orthorhombic ordered In0.75Ga0.25As0.75Sb0.25 in Amm2, #38; SOGGA11; average volume per atom 28.9 Å³ per atom
trigonal CsScMnCl6 in P312, #149; r2SCAN meta-GGA; average volume per atom 32.4 Å³ per atom
RhTi2Se4 in C2/m; r2SCAN meta-GGA; average volume per atom 19.1 Å³ per atom
rhombohedral Ca3Bi2Se6 in R-3m, #166; r2SCAN+rVV10; average volume per atom 27.4 Å³ per atom